[r2SCAN] ScNi4In (F-43m): volume of the conventional unit cell (Z = 4) = 319.2 Å³, volume per atom = 13.30 Å³